Simulation summary

* Ti2Mo2C3N (Cmmm): PET-MAD-S 1.6 (machine-learned potential) lowest optical phonon at the zone centre (negative if imaginary) 105.4 cm⁻¹
* tetragonal ordered AlP0.2As0.8 (I-4m2): PET-OMAD-S+D3(BJ) (machine-learned potential) lowest optical phonon at the zone centre (negative if imaginary) 68.75 cm⁻¹
* cubic SrGeF6 (Fm-3m): BEEF-vdW lowest optical phonon at the zone centre (negative if imaginary) -35.05 cm⁻¹
* L12 Ni3Ge, uniaxially strained by -0.8% along [111]: PET-OMat-S (machine-learned potential) lowest optical phonon at the zone centre (negative if imaginary) 164.9 cm⁻¹
* orthorhombic ordered Rb0.5Li0.5Br (Immm): r2SCAN lowest optical phonon at the zone centre (negative if imaginary) 26.74 cm⁻¹, mean electronic relative permittivity 2.603, long-wavelength refractive index (mean over directions) 1.613
* CuBC4N4 (P-43m), -4.5% uniaxial strain along [001], other dimensions held: PBEsol lowest optical phonon at the zone centre (negative if imaginary) 45.15 cm⁻¹, mean electronic relative permittivity 3.375, long-wavelength refractive index (mean over directions) 1.837, birefringence (extraordinary less ordinary index) -0.036
* rhombohedral ordered In0.5GaAl0.5O3 (R-3), biaxially strained by +1.5% in the (0001) plane: PBEsol lowest optical phonon at the zone centre (negative if imaginary) 113.7 cm⁻¹, mean electronic relative permittivity 4.195, long-wavelength refractive index (mean over directions) 2.048, birefringence (extraordinary less ordinary index) -0.187
* orthorhombic CsRbSbF5 (Amm2), biaxially strained by -1.6% in the (100) plane: PBEsol lowest optical phonon at the zone centre (negative if imaginary) 25.04 cm⁻¹, mean electronic relative permittivity 2.496, long-wavelength refractive index (mean over directions) 1.580
* tetragonal Y4Rh3Pd (P4/mmm): HSE06 lowest optical phonon at the zone centre (negative if imaginary) 87.04 cm⁻¹
* tetragonal TiNiGe (P4/nmm): PET-OMat-S (machine-learned potential) lowest optical phonon at the zone centre (negative if imaginary) 114.7 cm⁻¹
* orthorhombic Mn2Co3Si (Cmmm): SevenNet-0 (machine-learned potential) lowest optical phonon at the zone centre (negative if imaginary) -41.98 cm⁻¹
* CsRbSn2O3 (R-3m), at 3 GPa: PBEsol lowest optical phonon at the zone centre (negative if imaginary) 55.07 cm⁻¹
* tetragonal CsK2AgO2 (I4/mmm): PET-OMat-S (machine-learned potential) lowest optical phonon at the zone centre (negative if imaginary) 45.29 cm⁻¹
* chalcopyrite CuGaTe2: HISS+SOC lowest optical phonon at the zone centre (negative if imaginary) 60.84 cm⁻¹
* tetragonal NiCu6Al (P4/mmm): MACE-MPA-0 (machine-learned potential) lowest optical phonon at the zone centre (negative if imaginary) 126.2 cm⁻¹
* orthorhombic Ti2TaMo3 (Cmmm), uniaxially strained by +1% along [100]: EAM (force field) lowest optical phonon at the zone centre (negative if imaginary) 91.10 cm⁻¹
* tetragonal La3FeSb (P4mm): HSE06 lowest optical phonon at the zone centre (negative if imaginary) 63.65 cm⁻¹
* monoclinic B3AlN2As2 (Cm): PET-OMat-S (machine-learned potential) lowest optical phonon at the zone centre (negative if imaginary) -295.3 cm⁻¹
* AlBP2 (P-4m2), at 4 GPa: PET-MAD-S 1.6 (machine-learned potential) lowest optical phonon at the zone centre (negative if imaginary) 200.2 cm⁻¹
* CuS2 (R-3m): r2SCAN+D3(BJ) lowest optical phonon at the zone centre (negative if imaginary) 117.0 cm⁻¹
* rhombohedral ordered Sn0.5Ge0.5S0.25Se0.75 (R3m), uniaxially strained by -0.75% along [11-20]: r2SCAN lowest optical phonon at the zone centre (negative if imaginary) 37.68 cm⁻¹
* reidite (ZrSiO4) (I4_1/a), under biaxial strain of +2.4% in the (001) plane, other dimensions fixed: PBEsol lowest optical phonon at the zone centre (negative if imaginary) 182.2 cm⁻¹
* tetragonal Zr3Ni2Ga (P4/mmm): PBEsol lowest optical phonon at the zone centre (negative if imaginary) 62.26 cm⁻¹
* monoclinic SnPb3F4Br4 (Cm), uniaxial strain ∥ [010]: +1.6%, transverse dimensions constant: rVV10 lowest optical phonon at the zone centre (negative if imaginary) 33.48 cm⁻¹
* ZrSi2CGe2 (Imm2), +3% biaxial strain in the (100) plane, other dimensions held: r2SCAN lowest optical phonon at the zone centre (negative if imaginary) 62.10 cm⁻¹
* Mo2SSe2Te (P3m1): LDA lowest optical phonon at the zone centre (negative if imaginary) 30.01 cm⁻¹
* Y3Co2Ga (P4/mmm): HSE03 lowest optical phonon at the zone centre (negative if imaginary) 83.91 cm⁻¹
* trigonal Sn2PtS3Se3 (P3m1), uniaxially strained by -2.4% along [0001]: PET-OMat-S+D3(BJ) (machine-learned potential) lowest optical phonon at the zone centre (negative if imaginary) 29.34 cm⁻¹
* tetragonal CaY2AlO (P4/mmm): PBEsol lowest optical phonon at the zone centre (negative if imaginary) 131.1 cm⁻¹, resistivity from phonons at 300 K (in the basal plane) 21.98 μΩ cm, resistivity from phonons at 300 K (along c) 31.56 μΩ cm, electron-phonon coupling constant λ 0.193, electrons' mean free path at 300 K 10.14 nm
* triclinic KVOBr3Cl (P1): PBEsol lowest optical phonon at the zone centre (negative if imaginary) 53.98 cm⁻¹
* monoclinic VNb4 (C2/m): r2SCAN lowest optical phonon at the zone centre (negative if imaginary) 73.94 cm⁻¹
* orthorhombic Zr6Ta3Ir2Rh (Cmmm), biaxially strained by +2.25% in the (100) plane: r2SCAN lowest optical phonon at the zone centre (negative if imaginary) 13.16 cm⁻¹